Calculated properties

DFT-r2SCAN gives Cu3 La2 Ni2 (C2/m) a NN Ni–Ni separation of 2.33 angstrom, a shortest Ni–Cu distance of 2.35 angstrom, a NN Cu–Cu separation of 2.45 angstrom and a shortest La–Ni distance of 2.91 angstrom. DFT-r2SCAN predicts that Mn2Pd3Ni5 (P4/mmm) has an electronic density of states near the Fermi level (within about 0.2 eV) of 0.783 states/eV per atom, a spin polarization near EF of -59.69 % and a maximum local spin moment of 3.632 μB.